Computed values

[PBEsol] monoclinic Ag2CaSiSTe3 [Cm]: cell volume V = 448.3 Å³, number of atoms in the cell = 16
[CAM-B3LYP+SOC] Ga2NP [P-4m2]: cell volume V = 122.9 Å³, number of formula units Z = 2
[r2SCAN] Mg3ZrRh4 [P4/mmm]: cell volume V = 123.3 Å³, number of formula units Z = 1
[r2SCAN+rVV10] triclinic VAgP2Te6 [P1]: cell volume V = 293.4 Å³, number of formula units Z = 1
[r2SCAN] tetragonal NbCu3O4 [I-42m]: cell volume V = 197.4 Å³, number of atoms in the cell = 16
[AM05] KAlO2 [Pna21]: cell volume V = 238.7 Å³, number of formula units Z = 4
[r2SCAN] cubic BeCo2Fe [Fm-3m]: cell volume V (16 atoms) = 160.8 Å³
[r2SCAN+rVV10] orthorhombic PtIrNiCr [Pmmm]: cell volume V (Z = 1) = 52.46 Å³, volume per atom = 13.11 Å³
[PBEsol] cubic PbPo [F-43m]: cell volume V = 394.8 Å³, number of formula units Z = 4
[PBEsol] cubic Ti4C3N [Pm-3m]: cell volume V (Z = 1) = 77.80 Å³, volume per atom = 9.725 Å³
[r2SCAN+rVV10] rhombohedral ThNCl [R-3m]: cell volume V (hexagonal axes) = 396.2 Å³, number of formula units Z = 6
[PBE] ScIn2GaN4 [Cmmm]: cell volume V = 382.4 Å³, number of atoms in the cell = 32
[PBEsol] triclinic Hg4CdMgS2Se4 [P1]: cell volume V (12 atoms) = 324.5 Å³, volume per atom = 27.04 Å³
[PBEsol] InGa2AlO6 [R3]: cell volume V (hexagonal axes) = 306.1 Å³, number of formula units Z = 3
[r2SCAN] monoclinic GaPbF5 [C2/c] (remark: doubtful: it relaxed to a cell whose proportions differ from the given one's by over 8%): cell volume V = 423.5 Å³, number of formula units Z = 4
[r2SCAN] rhombohedral MgThH6 [R-3m]: cell volume V (hexagonal axes, Z = 3) = 229.7 Å³, volume per atom = 9.570 Å³